Calculated properties

[DFT-HSE06] Ag₅Pd [R32, rhombohedral], fixed Ag₅In cell: electronic density of states near the Fermi level (within about 0.2 eV) = 0.236 states/eV per atom
[r2SCAN with HSE06 band edges] Ag₃BiO₃ [I4₁, tetragonal], V_O center, site multiplicity 8, Wyckoff letter b, coordinates 0.04, 0.91, 0.66 (remark: further charges may be stable): no. of unpaired e⁻ (charge +2) = 0.00, no. of unpaired e⁻ (charge +1) = 1, no. of unpaired e⁻ (charge 0) = 0.00, no. of unpaired e⁻ (charge -2) = 0.00